DFT results

Calculations on praseodymium oxyselenide (Pr2O2Se) (space group P-3m1, trigonal) with DFT-r2SCAN yield a Cv(50 K) of 27.0 J/(mol K), a Cv(100 K) of 62.0 J/(mol K), a Cv(200 K) of 96.5 J/(mol K), a Cv(298 K) of 110.0 J/(mol K), a Cv(600 K) of 120.5 J/(mol K) and a Cv(1000 K) of 123.0 J/(mol K).
Calculations on LiErSe2 (space group R-3m, rhombohedral) with DFT-r2SCAN yield a vibrational entropy S_vib at T = 50 K of 17.2 J/(mol K), a vibrational entropy S_vib at T = 100 K of 54.4 J/(mol K), a vibrational entropy S_vib at T = 200 K of 111.6 J/(mol K), a vibrational entropy S_vib at T = 298 K of 148.8 J/(mol K), a vibrational entropy S_vib at T = 600 K of 217.2 J/(mol K) and a vibrational entropy S_vib at T = 1000 K of 267.6 J/(mol K).
Calculations on Mg3Zr2TaN6 (space group C2/m, monoclinic) with DFT-r2SCAN yield an E_above_hull of 50 meV per atom, an atomization energy per atom of 5.92 eV per atom, a DOS(EF) of 0.17 per eV per atom, an unrenormalized Sommerfeld coefficient γ0 of 4.7 mJ/(mol K²), a ρ of 6.51 g/cm³ and a DFT+SOC formation energy of -1.482 eV per atom.
Calculations on La8FeAg2 (space group C2/m) with DFT-r2SCAN yield an E_above_hull of 113 meV per atom, an atomization energy per atom of 3.79 eV per atom, a DOS(EF) of 0.88 per eV per atom, an unrenormalized Sommerfeld coefficient γ0 of 22.8 mJ/(mol K²) and a ρ of 6.34 g/cm³.
Calculations on amorphous SiO2–B2O3–ZrO2 (71.4 mol% SiO2, 19 mol% B2O3, 9.5 mol% ZrO2) with r²SCAN+rVV10 (remark: a learned potential made the glass) yield a vibrational entropy at 300 K of 1.76 k_B per atom and a zero-point energy of 109 meV per atom.
With DFT-r2SCAN, we obtain for MnV2Se2S2 (space group C2/m, monoclinic) a vibrational entropy S_vib at T = 50 K of 14.0 J/(mol K), a vibrational entropy S_vib at T = 100 K of 58.8 J/(mol K), a vibrational entropy S_vib at T = 200 K of 144.2 J/(mol K), a vibrational entropy S_vib at T = 298 K of 205.8 J/(mol K), a vibrational entropy S_vib at T = 600 K of 322.7 J/(mol K) and a vibrational entropy S_vib at T = 1000 K of 410.2 J/(mol K).
Calculations on Ca2AgGa6Sn (space group P-4m2, tetragonal) with DFT-r2SCAN yield an E_above_hull of 28 meV per atom, an atomization energy per atom of 3.11 eV per atom, a DOS(EF) of 0.21 per eV per atom, an unrenormalized Sommerfeld coefficient γ0 of 5.0 mJ/(mol K²), a ρ of 5.79 g/cm³ and a DFT+SOC formation energy of -0.376 eV per atom.
Calculations on TaW2Fe9 (space group R-3m) with DFT-r2SCAN yield an E_above_hull of 198 meV per atom, an atomization energy per atom of 5.32 eV per atom, a DOS(EF) of 0.83 per eV per atom, an unrenormalized Sommerfeld coefficient γ0 of 23.5 mJ/(mol K²), a ρ of 11.3 g/cm³ and a DFT+SOC formation energy of 0.171 eV per atom.